Computed values

1. ScTeSe (#63), (010) slab, 7.2 Å thick film: DFT-PBEsol density of states within about 0.2 eV of the Fermi energy 1.525 states/eV per atom
2. Rb$_3$Ba$_2$W$_2$O$_8$(AsO$_4$) (#2): r²SCAN0 theoretical band gap 6.50 eV
3. LiGa2AsSe2 (I-4m2): DFT-r2SCAN density 4.55 g/cm3, energy above the convex hull of competing phases 18 meV atom⁻¹, energy of cohesion 3.37 eV per atom
4. La$_2$Pd$_3$PtAs$_4$ (#115): DFT-r2SCAN DOS at the Fermi level (SOC included) 0.33 per eV per atom
5. ordered Mg$_{0.5}$Cd$_{0.5}$Te (#160): r²SCAN+rVV10 and r²SCAN electron polaron coupling constant α 0.433, electron polaron stabilization energy 11 meV, electron polaron effective mass 0.15 m₀, valence-band Fröhlich constant 0.912, hole polaron binding energy 24 meV, m* (hole polaron) 0.70 m₀
6. non-crystalline Zn–Zr–O (30.4 at.% Zn, 13 at.% Zr and 56.5 at.% O): r²SCAN with HSE06's shift (remark: a learned potential made the glass) refractive index at 633 nm 2.063
7. Ba$_2$NiRuGa$_6$ (#166): DFT-r2SCAN principal component of the electric field gradient at the barium site -6.60 ×10²¹ V/m², quadrupole asymmetry parameter for barium 0.00, magnitude of the Ba quadrupole coupling constant 37.7 MHz, highest Ba NQR frequency 18.8 MHz, principal component of the electric field gradient at the nickel site 2.16 ×10²¹ V/m², quadrupole asymmetry parameter for nickel 0.00
8. BaFeF$_4$ (#36): HSEsol maximum magnetic moment on an individual atom 3.40 Bohr magnetons, magnetisation μ$_{0M}$ 0.00 T, ferromagnetic stabilization energy relative to the lowest competing magnetic order -24 meV per magnetic atom [experimental value: ordered moment = 4.1 μB (for Fe, 4.2 K)]
9. Rb$_2$GeCl$_2$F$_4$ (#12): DFT-r2SCAN avg. Bader vol. (Rb) 26.6 Å³, avg. Bader vol. (Ge) 6.4 Å³, avg. Bader vol. (Cl) 30.4 Å³, avg. Bader vol. (F) 16.3 Å³
10. Pt2Pd3Zn2 (C2/m), (100) surface, 8.7 Å film: DFT-HSE06 theoretical band gap 0.00 eV
11. Ti$_6$In$_2$H (#225): DFT-r2SCAN CIELAB lightness L* 79, a* (CIELAB colour) -1, b* coordinate in CIELAB colour space 6, C* value in CIELAB color space 6
12. AgGe2Sb3 (Cc): r²SCAN+rVV10 particle elongation (Gibbs–Wulff construction) 1.13, flatness of the crystal's equilibrium form 1.08, relative area of the most exposed facet family in the Wulff construction 23 %, area-weighted mean surface energy from the Wulff construction 0.571 J/m^2, formation energy E$_f$ of 5 nm NPs 0.275 eV per atom, particle sphericity from the Wulff construction 0.95
13. La4Ag2N (C2/m): DFT-r2SCAN magnetisation μ$_{0M}$ 0.058 T, spin polarization P at the Fermi energy -15 %
14. BeZnSn2As4 (I-42m), holes: r²SCAN+SOC (remark: The undoped crystal's own electrons and holes change the coefficient by 10 μV/K or more up to 10¹⁸ per cm³ at 600 K and up to 10¹⁹ at 900 K, and the second set's often at heavier doping and lower temperature too. Those values, of which some even have their sign reversed, hang on the gap, and on giving electrons and holes the same relaxation time. r2SCAN usually makes a gap too narrow. HSE06 gives these bands a gap of 0.73 eV) (PF/τ)_max (300 K, abs(S) ≥ 100 μV/K) 5.0 ×10¹⁰ W/(m K² s), (PF/τ)_max (600 K, abs(S) ≥ 100 μV/K) 26 ×10¹⁰ W/(m K² s)
15. Mg$_2$Ir$_3$Sn (#164): DFT-r2SCAN mean Bader charge on magnesium atoms 1.63 e, mean Bader charge on iridium atoms -1.40 e, mean Bader charge on tin atoms 0.94 e
16. SrCrP2O7 (P21/c): r²SCAN+U largest local spin moment inside an integration sphere 3.08 Bohr magnetons, energy difference E$_{non}$-AM − E$_{AM}$ between the most stable non-altermagnetic and altermagnetic orders -3.6 meV per magnetic atom